First-principles data

FeIr2Ni8 (001) (space group C2/m), thickness t = 10.9 Å by HSE06 (remark: doubtful: it includes the strain energy of another functional's geometry) → specific surface energy 2.3 J m⁻²
YSbSe3 (0001) (space group R3m) by r²SCAN (remark: may be polar) → specific surface energy 0.1 J m⁻²
LaTaN3 (space group P21/c), (001) surface by r²SCAN (remark: may be polar) → specific surface energy 1.4 J m⁻²
Zr2NiS4 (space group Cm), (010) surface, 7.3 Å film by r2SCAN+rVV10 → specific surface energy 1.1 J m⁻²
CaW3O9 (space group P21/m), (102) surface by r²SCAN → specific surface energy 1.0 J m⁻²
WNiBe (space group Pnma), (210) surface, no spin by r²SCAN → specific surface energy 3.2 J m⁻²
NbMnRuIr (110) (space group F-43m), thickness t = 8.7 Å by SevenNet-l3i5 (machine-learned potential) → specific surface energy 2.0 J m⁻²
BaLa2O2 (space group P-3m1), (01-13) surface by r²SCAN → specific surface energy 0.5 J m⁻²
Ba3In2P4 (101) (space group C2/c), In-terminated, with P beneath by r2SCAN+rVV10 → specific surface energy 0.6 J m⁻²
La2Rh5B4 (111) (space group Fmmm), terminated by half a plane of Rh, with La beneath by r²SCAN → specific surface energy 1.8 J m⁻²
Mn2GeN3 (310) (space group Cmc21) by r²SCAN → specific surface energy 1.4 J m⁻²
Sc3BO6 (110) (space group Cmc21) by r2SCAN+rVV10 → specific surface energy 1.6 J m⁻²
BaSrZr2O6 (102) (space group P4/mmm) by r²SCAN → specific surface energy 1.3 J m⁻²
ScBiSe (110) (space group P4/nmm), thickness t = 8.1 Å by HSE06 (remark: doubtful: it includes the strain energy of another functional's geometry) → specific surface energy 0.4 J m⁻²
IrInAs (311) (space group F-43m) by r²SCAN → specific surface energy 0.6 J m⁻²
K2Mg4Bi2TeSe (101) (space group P21) by r2SCAN+rVV10 → specific surface energy 0.4 J m⁻²
Pd2P3S (space group P21), (001) surface by r2SCAN+rVV10 → specific surface energy 0.8 J m⁻²
OsSiAsP (space group Pnma), (011) surface by r²SCAN → specific surface energy 1.5 J m⁻²
Ti3BO (301) (space group Pnma) by r²SCAN → specific surface energy 2.5 J m⁻²
Co2ZnGa4Ge (space group P2), (010) surface, no spin by r2SCAN+rVV10 → specific surface energy 1.4 J m⁻²
Na4Hf3Be8 (0001) (space group R-3m), alternative termination by r2SCAN+rVV10 → specific surface energy 0.3 J m⁻²
Ta2Ni3Ga (10-10) (space group P63/mmc) by r²SCAN → specific surface energy 2.5 J m⁻²
neodymium orthoferrite (NdFeO3), (100) facet by r2SCAN+U → specific surface energy 1.3 J m⁻²
Be2Ge2As3P (space group C2), (100) surface by r²SCAN → specific surface energy 1.1 J m⁻²
Ti5FeN6 (010) (space group C2/m), thickness t = 4.5 Å by PBEsol (remark: not the ground state) → specific surface energy 3.1 J m⁻²
PdNi2Sn4 (10-11) (space group R-3m), thickness t = 10.6 Å by r²SCAN → specific surface energy 1.0 J m⁻²
Cd5InSb2As3 (space group Cc), (010) surface by r2SCAN+rVV10 → specific surface energy 0.6 J m⁻²
KNaSb2Se4 (001) (space group P2/c) by r2SCAN+rVV10 → specific surface energy 0.3 J m⁻²
V4MoSb4 (space group I4/m), (100) surface, ending in Sb over V by r²SCAN → specific surface energy 0.7 J m⁻²
SrGdMnGaO6 (010) (space group P21) by r2SCAN+U (remark: may be polar) → specific surface energy 1.5 J m⁻²
zinc titanium nitride (10-2) (space group P21) by r2SCAN+rVV10 → specific surface energy 1.8 J m⁻²
InGaGe2Te (space group C2221), (061) surface by r2SCAN+rVV10 → specific surface energy 0.7 J m⁻²